First-principles data

SrYAuSe2S (Pm)
functional: SOGGA11
remark: doubtful: the cell and its end members may not have kept one structure
SrYAuSe₃–SrYAuS₃ mixing energy (P21/m endmembers as reference): 12.29 meV atom⁻¹